Simulation summary

Within r2SCAN with spin–orbit coupling, hole carriers in InLaPO in R-3m, no. 166 is found to have a Seebeck coefficient at 900 K and a carrier concentration of 1e+18 cm⁻³ of 722 μV/K, a Seebeck coefficient at 900 K and a carrier concentration of 1e+19 cm⁻³ of 523 μV/K, a Seebeck coefficient at 900 K and a carrier concentration of 1e+20 cm⁻³ of 326 μV/K and a Seebeck coefficient at 900 K and a carrier concentration of 1e+21 cm⁻³ of 140 μV/K.